Formula & Symmetry & Case & Method & Remark & Result \\
\hline
Na2MgGeO4 & Pc & - & DFT-r2SCAN & signs depend on the cell's orientation & EO coefficient r42 -0.26 pm/V; EO coefficient r23 -0.26 pm/V; EO coefficient r13 0.21 pm/V; EO coefficient r33 0.11 pm/V \\
CrGaF$_{5}$ & C2/c & - & r2SCAN + spin-orbit coupling & - & m$_{orb}$(Cr) for M ∥ b -0.036 μ_B \\
AgLaBaSeS$_{2}$ & Cmcm & hole carriers & r2SCAN + spin-orbit coupling & - & (S²σ/τ)_max at T = 300 K 7.2 ×10¹⁰ W/(m K² s); (S²σ/τ)_max at T = 600 K 18 ×10¹⁰ W/(m K² s); (S²σ/τ)_max at T = 900 K 27 ×10¹⁰ W/(m K² s) \\
HgFr$_{4}$Sb$_{2}$ & R-3m & - & r2SCAN+rVV10 & - & m$_{e}$* 0.24 m₀ \\
CaLaPd2Ge4 & Amm2 & - & DFT-r2SCAN & - & ε$_{1}$ at 633 nm -0.37; ε$_{2}$ at 633 nm 13 \\
Au$_{3}$Cu$_{4}$Pd & Pmma & - & DFT-r2SCAN & - & Fermi-level DOS projected onto Pd 4d orbitals (per eV per Pd atom) 0.23; Fermi-level DOS projected onto Cu 3d orbitals (per eV per Cu atom) 0.11; Fermi-level DOS projected onto Au 5d orbitals (per eV per Au atom) 0.067 \\
RaCu2S2 & I4/mmm & - & DFT-r2SCAN & - & energy above the convex hull 36 meV/atom; cohesion energy 4.08 eV/atom; mass density 6.94 g/cm^3; formation enthalpy with spin-orbit coupling -1.051 eV/atom \\
monolayer ZrS3 on Mo(111) & - & - & r2SCAN+rVV10 with HSE06 band edges & the sheet didn't stay whole; this method failed a lab check: a barrier's change between two contacts, against spectra & electron Schottky barrier 0.055 eV; hole Schottky barrier 1.969 eV \\
Bi$_{2}$MgSrK$_{2}$ & P-4m2 & - & MS-B86bl & - & calculated bandgap 0.60 eV \\
PdAs & P6$_{3}$/mmc & - & DFT-r2SCAN & - & mean Bader effective charge Q$_{B}$ of Pd -0.06 e; mean Bader effective charge Q$_{B}$ of As 0.06 e \\
BiAg$_{3}$Y$_{2}$S$_{6}$ & C2/m & - & DFT-r2SCAN & - & hole Fröhlich parameter α$_{h}$ 1.32; hole polaron binding energy 36 meV; effective mass of the hole polaron 0.50 m₀; mean polar LO phonon energy 27 meV \\
PaC & Fm-3m & - & DFT-r2SCAN & metallic, and in good metals electrons carry most of the heat & Pugh's ratio B/G 2.12; P-wave velocity V$_{P}$ 4.89 km s⁻¹; speed of sound (transverse waves) 2.63 km s⁻¹; mean sound velocity v$_{m}$ 2.94 km s⁻¹; Θ$_{D}$ 344 K; amorphous limit of the lattice thermal conductivity 0.87 W/(m·K) \\
AgTl$_{2}$BrCl$_{3}$ & Amm2 & - & r2SCAN+rVV10 shifted to the HSE06 gap & - & long-wavelength refractive index 2.40; optical dielectric constant 5.74; real part of the complex refractive index at 589 nm 2.14; long-wavelength refractive-index anisotropy 0.639; birefringence at 589 nm 0.234; optical absorption edge at 1 μm⁻¹ (direct transitions only) 1.16 eV \\
Bi$_{2}$IrHf$_{6}$ & P-62m & - & DFT-r2SCAN & - & density of states at the Fermi energy including spin-orbit interaction 0.51 per eV per atom \\
Gd3NbO4S3 & Pna21 & - & r2SCAN shifted to the HSE06 gap & - & long-wavelength refractive index 2.45; optical dielectric constant 5.98; real part of the complex refractive index at 589 nm 2.56; long-wavelength refractive-index anisotropy 0.039; birefringence at 589 nm 0.045; Abbe number 17 \\
BaH$_{2}$S$_{8}$ & P-1 & - & r2SCAN+rVV10 & - & absolute value of the nuclear quadrupole coupling constant of hydrogen 0.138 MHz; highest H NQR frequency 0.109 MHz \\